Calculated properties

## Ti2VHfN4 (space group No. 25)
r²SCAN results
cell volume V (Z = 1): 78.57 Å³

## InGa2AsSb2 (space group No. 44)
r²SCAN-L results
cell volume V (12 atoms): 348.0 Å³
volume per atom: 29.00 Å³

## Rh2TiHfBa2P4 (space group No. 21)
r²SCAN+SOC results
cell volume V: 429.5 Å³
number of formula units Z: 2
volume per atom: 21.47 Å³

## BaCl2 (space group P-3m1)
PBE+D3(BJ) results
cell volume V: 104.7 Å³
number of formula units Z: 1

## defect chalcopyrite zinc gallium telluride
r²SCAN+rVV10 results
cell volume V (14 atoms): 421.1 Å³

## Sr3CaV2O9 (space group P-62c)
PBE+U results
cell volume V: 420.0 Å³
number of formula units Z: 2
volume per atom: 14.00 Å³

## AlInO3 (space group No. 161)
GGA-PBE results
cell volume V (hexagonal axes, Z = 6): 316.4 Å³

## Ba4NaB3N6 (space group No. 229)
r²SCAN results
cell volume V (28 atoms): 495.6 Å³

## W2TaZrSi8 (space group No. 21)
PET-OMat-S (machine-learned potential) results
cell volume V (24 atoms): 349.8 Å³

## Al2Co3Fe (space group No. 164)
r²SCAN results
cell volume V: 67.86 Å³
number of formula units Z: 1

## Ba2Na2SeSF2 (space group Imma)
PET-MAD-S 1.6 (machine-learned potential) results
cell volume V: 751.8 Å³
number of formula units Z: 4

## Th5C4F (space group No. 12)
r²SCAN results
cell volume V: 382.8 Å³
number of formula units Z: 2
volume per atom: 19.14 Å³